[r2SCAN shifted to the HSE06 gap] CsNpV2O8 (C2/m): computed absorption onset relative to the band gap = 0.00 eV, photon energy hν at the 10 per micron onset of direct absorption = 4.35 eV, direct optical absorption coefficient α at λ = 589 nm = 0.00 per μm, ideal PCE at 0.5 μm absorber thickness (direct transitions only) = 9.9 %